Calculated properties

[HSE06 with 40% exact exchange] Ba2AuBi [Fm-3m], share: 40: E_g (HSE06, α = 40%) = 0.95 eV